Simulation summary

We ran r2SCAN+rVV10 on BiSn2Te3 (Immm) (remark: metallic, and in good metals electrons carry most of the heat) and found that its bulk over shear modulus is 3.46, its longitudinal sound speed is 3.05 km/s, its transverse sound speed is 1.39 km/s, its mean sound speed is 1.57 km/s, its Debye temperature is 147 K and its minimum lattice thermal conductivity is 0.32 W/(m K).
We ran r2SCAN+rVV10 on IrSr6Zn (C2/m, #12) (remark: metallic, and in good metals electrons carry most of the heat) and found that its bulk over shear modulus is 1.79, its longitudinal sound speed is 2.72 km/s, its transverse sound speed is 1.54 km/s, its mean sound speed is 1.71 km/s, its Debye temperature is 144 K and its minimum lattice thermal conductivity is 0.26 W/(m K).
When Mn3NiSc2 (P63/mmc, #194) is calculated with DFT-r2SCAN (remark: metallic, and in good metals electrons carry most of the heat), the bulk over shear modulus is 1.35, the longitudinal sound speed is 5.40 km/s, the transverse sound speed is 3.30 km/s, the mean sound speed is 3.64 km/s, the Debye temperature is 431 K and the minimum lattice thermal conductivity is 1.1 W/(m K).
We ran DFT-r2SCAN on AlBa2Pd4Sn (P-3m1, #164) (remark: metallic, and in good metals electrons carry most of the heat) and found that its bulk over shear modulus is 2.74, its longitudinal sound speed is 3.53 km/s, its transverse sound speed is 1.75 km/s, its mean sound speed is 1.97 km/s, its Debye temperature is 200 K and its minimum lattice thermal conductivity is 0.46 W/(m K).
When Cu4RhZr5 (P4/mmm, #123) is calculated with DFT-r2SCAN (remark: metallic, and in good metals electrons carry most of the heat), the bulk over shear modulus is 3.57, the longitudinal sound speed is 4.86 km/s, the transverse sound speed is 2.20 km/s, the mean sound speed is 2.48 km/s, the Debye temperature is 284 K and the minimum lattice thermal conductivity is 0.77 W/(m K).
When C8H16Au2N8Pt (P-1) is calculated with r2SCAN+rVV10, the bulk over shear modulus is 2.22, the longitudinal sound speed is 2.74 km/s, the transverse sound speed is 1.46 km/s, the mean sound speed is 1.63 km/s, the Debye temperature is 222 K and the minimum lattice thermal conductivity is 0.66 W/(m K).
We ran r2SCAN+rVV10 on C12H8N2NaO8P (P-1, #2) and found that its bulk over shear modulus is 2.19, its longitudinal sound speed is 4.23 km/s, its transverse sound speed is 2.26 km/s, its mean sound speed is 2.52 km/s, its Debye temperature is 347 K and its minimum lattice thermal conductivity is 1.0 W/(m K).
When Ti4SnC2As (P-6m2) is calculated with DFT-r2SCAN (remark: metallic, and in good metals electrons carry most of the heat), the bulk over shear modulus is 1.46, the longitudinal sound speed is 7.14 km/s, the transverse sound speed is 4.27 km/s, the mean sound speed is 4.72 km/s, the Debye temperature is 582 K and the minimum lattice thermal conductivity is 1.5 W/(m K).